Calculated properties

Within SevenNet-l3i5 (machine-learned potential), NdIrInGa4 (#123) is found to have a volume of the unit cell of 140.2 Å³ and a number of atoms in the cell of 7.
Within PBEsol, TiWCo5IrAl4 (#47) is found to have a volume of the unit cell of 149.5 Å³ and a number of formula units Z of 1.